| formula | symmetry | theory | remark | total magnetic moment per formula unit [μB] |
|---|---|---|---|---|
| FeAs2O | Pmc21 | M08-HX | - | 0.00 |
| B3 aluminium arsenide | - | HSE06 | - | 0.00 |
| Mg2ZnAs2 | P4_2mc, no. 105 | r²SCANh | - | 0.00 |
| Sc3Zr3MnAs2 | P-62m, no. 189 | r²SCAN | - | 0.00 |
| Ta2Cr2C3 | C2/m, no. 12 | PBEsol | - | 0.00 |
| LiCuTiF6 | P312, no. 149 | r²SCAN | - | 0.00 |
| Ba2Cd2P | R-3m, no. 166 | r²SCAN | - | 0.00 |
| TiGeSb | P4/nmm, no. 129 | r²SCAN | - | 0.00 |
| C2N4TeS | Cm, no. 8 | r²SCAN+D4 | - | 0.00 |
| NaRhUSe3 | Cmcm, no. 63 | r²SCAN | - | 0.00 |
| Sc4TaC3SBr | R3m | r²SCAN | - | 0.00 |
| Rb2Zn3F8 | C2/m, no. 12 | r²SCAN+rVV10 | - | 0.00 |
| Zr2CBr2 | R-3m, no. 166 | r²SCAN+rVV10 | - | 0.00 |
| Ba2P7Te | C2/m, no. 12 | r²SCAN+rVV10 | - | 0.00 |
| Na2PbI4 | C2/m, no. 12 | r²SCAN+rVV10 | - | 0.00 |
| MnRuGe | P6_3/mmc, no. 194 | HISS | another spin order may be lower | 3.64 |
| lithium molybdenum selenide | P6_3/m, no. 176 | r²SCAN | - | 0.00 |
| P2TeO7 | P-1 | rev-vdW-DF2 | - | 0.00 |
| Li4MnFeO6 | C2, no. 5 | r²SCAN+U | - | 0.00 |
| V3O4 | I4/mmm, no. 139 | HSE06 | doubtful; other calculations of this phase find no net moment | 2.67 |
| BN | Amm2 | HSE06 | - | 0.00 |
| KBiHfS4 | Pmma, no. 51 | r²SCAN+rVV10 | - | 0.00 |
| Re5Ni | P-62m | r²SCAN | - | 0.00 |
| La3AsO | Pm-3m, no. 221 | r²SCAN+rVV10 | - | 0.00 |
| Li3PaSe4 | I-43m, no. 217 | r²SCAN+rVV10 | - | 0.00 |
| Ti6VSn | Amm2, no. 38 | r²SCAN | - | 1.18 |
| InSnCrH6 | P-6m2 | rVV10 | another spin order may be lower | 1.00 |
| B2 CoFe | Pm-3m, no. 221 | MS2 | - | 4.74 |
| ThCr2Si2 | I4/mmm, no. 139 | r²SCAN | - | 0.00 |
| ScTaO3S | P2_1/c, no. 14 | r²SCAN+rVV10 | - | 0.00 |
| LiAg3VO4 | C2/m, no. 12 | r²SCAN+rVV10 | - | 0.00 |
| Ba2MgGa3 | Imm2 | r²SCAN | - | 0.03 |